compound  symmetry  system  functional  result
K$_2$Mo$_3$As$_3$  P$\bar{6}$m2  vanadium dopant on a molybdenum site (site 2 of 2), on 1 of 12 sublattice sites  BEEF-vdW  near-Fermi-level density of states (DOS, window half-width ≈ 0.4 eV) 0.514 states/eV per atom
ZnSn$_2$F$_6$  C2/m  -  HSE06  computed energy gap 4.58 eV
UTl2LiS4  P2/m, no. 10  -  r2SCAN shifted to the HSE06 gap  computed absorption threshold measured from the band-gap energy 0.49 eV; direct optical absorption onset E$_{onset}$ at 10 μm⁻¹ 2.87 eV; α$_{direct}$ at λ = 589 nm 0.67 per μm; photovoltaic efficiency limit of a 0.5 μm film from direct optical transitions 17.4 %
NaDyF4  P3  -  HSE06  bulk modulus calculated with the HSE06 hybrid functional 82 GPa; shear modulus calculated with the HSE06 hybrid functional 44 GPa; Young's modulus calculated with HSE06 111 GPa
BaAu$_2$Ge$_2$  P4/nmm  -  r²SCAN  bare Drude plasma energy 4.67 eV; minimum unscreened ħω_p over polarizations 3.16 eV; lowest plasmon excitation energy 11.76 eV; plasmonic quality factor −ε$_1$/ε$_2$ at 633 nm 0.27; solar energy absorption of an opaque layer 40 %; luminous transmittance of a 10 nm thick film 34 %
CaLa2Mg  P4mm  -  r²SCAN  average Bader volume of Ca 20.6 Å^3; average Bader volume of La 41.2 Å^3; average Bader volume of Mg 39.5 Å^3
KAgYCl6  C2  -  r2SCAN+rVV10  heat of formation -1.89 eV/atom
Ca2NbPt3Si4  P-4m2  -  r²SCAN  volume per atom 17.9 Å³ per atom
C$_{12}$H$_{16}$N$_2$O$_4$  P2$_1$/c  -  r2SCAN+rVV10  conduction-band density-of-states effective mass 12 m₀; 300 K effective density of conduction-band states N$_C$ 1e+21 cm^-3; energy difference between the first and second conduction bands 0.00 eV; hole effective mass m$_p$* 4.3 m₀; valence band DOS mass 4.3 m₀; N$_v$ at 300 K 2.2e+20 cm^-3
6R-CaGe$_2$  -  free holes  HSE06 + SOC  max. power factor/τ (T = 300 K) 0.72 ×10¹⁰ W/(m K² s)
Mg$_2$Ag$_5$Ga$_5$  C2/m  -  r²SCAN  volume per atom 17.3 Å³ per atom
hexagonal Li$_3$N (10$\bar{1}$0) on an orthorhombic K$_2$S$_3$ (010) substrate  -  -  r2SCAN+rVV10  ideal work of separation 0.547 J m⁻²; shortest nearest-neighbour distance across the interface 2.46 Å; dipole-induced potential shift at the interface 1.03 eV